r2SCAN with HSE06 band edges gives Al<sub>Si</sub> in AgCuHgSiSe<sub>4</sub> (I-4) (at the chemical potential limit most favorable to the defect) a formation energy with Fermi level at valence band top (charge 0) of 0.93 eV and a formation energy with Fermi level at valence band top (charge -1) of 0.97 eV. DFT (r2SCAN) predicts that K4H2SeSI2 (Pm) has a mean electronic relative permittivity of 2.775 and a long-wavelength refractive index (mean over directions) of 1.666. PET-OMat-S (machine-learned potential) predicts that TiRhAg<sub>2</sub> (I4/mmm) (P = 3 GPa) has a lowest optical phonon at the zone centre (negative if imaginary) of 104.9 cm⁻¹. DFT (r2SCAN) gives Na2LiPt2O6 (C2/m) a net magnetic moment of 0.1 μB per atom. DFT (r2SCAN) predicts that Ti<sub>3</sub>Mn<sub>2</sub>Fe (P4/mmm) has a formation energy of -0.2 eV per atom. r2SCAN+rVV10 predicts that amorphous Zr51Ba28Ti21 oxide (remark: a learned potential made the glass) has a Cahill-Pohl minimum thermal conductivity at 300 K of 0.85 W/(m K), a Cahill-Pohl minimum thermal conductivity at high temperature of 0.95 W/(m K), a longitudinal speed of sound of 5.01 km/s and a transverse speed of sound of 2.60 km/s. DFT (r2SCAN) predicts that Ti<sub>4</sub>CuC<sub>3</sub> (P6<sub>3</sub>/mmc) has a field gradient Vzz (Cu) of -2.60 ×10²¹ V/m², a field gradient's asymmetry (Cu) of 0.00, a quadrupole coupling size (Cu) of 13.8 MHz and a highest NQR line (Cu) of 6.92 MHz. MACE-MPA-0 (machine-learned potential) predicts that Ta<sub>2</sub>NbCoWMo<sub>4</sub> (Cm) has a formation energy of 0.0 eV per atom. DFT (r2SCAN) gives SrAuSn<sub>2</sub> (P2<sub>1</sub>/m) a reflectance (450 nm) of 49 %, a reflectance (550 nm) of 47 %, a reflectance (633 nm) of 49 % and a reflectance (650 nm) of 50 %. r2SCAN+rVV10 shifted to the HSE06 gap gives ZrOTe (P4/nmm) a refractive index at 589 nm (across c) of 4.27 and a refractive index at 589 nm (along c) of 3.38. hybrid DFT (HSE06) predicts that Bi<sub>Si</sub>–N<sub>i</sub> in diamond cubic Si (Fd-3m) (remark: shallow levels aren't counted) has a highest stable charge of 2 e and a lowest stable charge of 0 e. vdW-DF-cx predicts that ordered TiCl<sub>1.5</sub>Br<sub>1.5</sub> (Amm2) (remark: doubtful: it includes the strain energy of another functional's geometry) has a formation energy of -1.8 eV per atom.